Computed values

We ran DFT (r2SCAN) on Cs3Sn2(SO4)2Cl3 (C2/m) and found that its G is 9.2 GPa, its elastic modulus is 24.0 GPa, its Poisson ratio (ν) is 0.30, its ρ is 3.63 g/cc, its hydrostatic bulk modulus is 18.8 GPa and its universal elastic anisotropy index is 0.86.
When CaNiAl9 (P63/mmc) is calculated with DFT (r2SCAN), the G is 40.0 GPa, the elastic modulus is 103 GPa, the Poisson ratio (ν) is 0.29, the ρ is 2.93 g/cc, the hydrostatic bulk modulus is 78.8 GPa and the universal elastic anisotropy index is 0.46.